DFT results

When KCl2 [C2/m] is calculated with r2SCAN, the unit cell volume is 384.0 Å³, the number of atoms in the cell is 12 and the volume per atom is 32.00 Å³.
We ran PBEsol on Ba2Rh3Pd [R-3m] and found that its unit cell volume (hexagonal axes, 18 atoms) is 354.4 Å³.
When SrTiF6 [R-3m] is calculated with PBEsol, the unit cell volume (hexagonal axes) is 308.6 Å³ and the number of formula units Z is 3.
When NiBe [Pm-3m] is calculated with PBE, the unit cell volume is 17.80 Å³ and the number of formula units Z is 1.
We ran r2SCAN on La2ScIr4Si3 [P-4m2] and found that its unit cell volume is 184.0 Å³ and its number of formula units Z is 1.
We ran r²SCAN+rVV10 on CoTe3 [P2_1/c] and found that its unit cell volume is 382.1 Å³ and its number of atoms in the cell is 16.
We ran LDA on In4BAs2PSb2 [Cm] and found that its unit cell volume is 516.7 Å³ and its number of formula units Z is 2.
When InGaAs2 [Amm2] is calculated with PBE, the unit cell volume (32 atoms) is 849.7 Å³.
We ran r2SCAN on Fr2GeCl4 [I4/mmm] and found that its unit cell volume (Z = 2) is 495.9 Å³ and its volume per atom is 35.42 Å³.
We ran r²SCAN+U on Cs8NbMo3O16 [P-1] and found that its unit cell volume (56 atoms) is 1313 Å³.
When Mn2Se3O9 [P6_3/m] is calculated with PBE+U, the unit cell volume (28 atoms) is 452.2 Å³ and the volume per atom is 16.15 Å³.
We ran WC on rock-salt SiC and found that its unit cell volume (Z = 4) is 66.81 Å³.